Simulation summary

magnesium plumbide (Mg2Pb) in Pnma / r²SCAN / energy above hull 65 meV/atom / cohesive energy 2.19 eV/atom / states at Fermi level 0.23 per eV per atom / unenhanced Sommerfeld coefficient 1.65 mJ/(mol K²) / density 5.73 g/cm³ / formation energy with spin-orbit coupling -0.128 eV/atom [experiment: Mg2Pb (antifluorite, Fm-3m): density = 5.1 g/cm³; Mg2Pb (fluorite, Fm-3m): formation enthalpy = -52.7 kJ/mol (298 K)]
Cr2Ni9Al in P4/mmm / r²SCAN / energy above hull 16 meV/atom / cohesive energy 4.50 eV/atom / states at Fermi level 0.98 per eV per atom / unenhanced Sommerfeld coefficient 27.7 mJ/(mol K²) / density 8.32 g/cm³